1. C$_{5}$H$_{6}$S$_{4}$ in C2/c: r2SCAN+rVV10 C$_{44}$ 4.9 GPa, C$_{55}$ 8.9 GPa, C$_{66}$ 6.9 GPa, C$_{15}$ -0.6 GPa, C$_{25}$ -1.4 GPa, C$_{35}$ 4.4 GPa
2. Sm$_{2}$Ta$_{2}$O$_{7}$Cl$_{2}$ in C2/m: DFT (r2SCAN) C$_{11}$ 191 GPa, C$_{12}$ 66.5 GPa, C$_{13}$ 116 GPa, C$_{22}$ 342 GPa, C$_{23}$ 97.7 GPa, C$_{33}$ 255 GPa
3. FeNi$_{4}$Cu$_{2}$ in C2/m: DFT (r2SCAN) C$_{44}$ 126 GPa, C$_{55}$ 72.4 GPa, C$_{66}$ 122 GPa, C$_{15}$ -31.6 GPa, C$_{25}$ -4.3 GPa, C$_{35}$ 33.7 GPa
4. Au$_{5}$Zn$_{3}$ in Cmmm: DFT (r2SCAN) C$_{44}$ 16.7 GPa, C$_{55}$ 34.7 GPa, C$_{66}$ 53.3 GPa
5. Ag1 Al2 Pt1 Ti2 in P-6m2: DFT (r2SCAN) C$_{11}$ 275 GPa, C$_{12}$ 113 GPa, C$_{13}$ 81.9 GPa, C$_{33}$ 208 GPa, C$_{44}$ 45.7 GPa
6. Sc2TiIr3 in Cmmm: DFT (r2SCAN) (remark: elastically unstable) C$_{44}$ 78.4 GPa, C$_{55}$ 81.6 GPa, C$_{66}$ -62.8 GPa
7. Zr$_{5}$Si$_{3}$ in I4/mcm: DFT (r2SCAN) C$_{11}$ 260 GPa, C$_{12}$ 97.8 GPa, C$_{13}$ 69.4 GPa, C$_{33}$ 211 GPa, C$_{44}$ 34.6 GPa, C$_{66}$ 102 GPa
8. La4CuTe3 in Cmmm: r2SCAN+rVV10 C$_{44}$ 14.4 GPa, C$_{55}$ 51.8 GPa, C$_{66}$ 16.9 GPa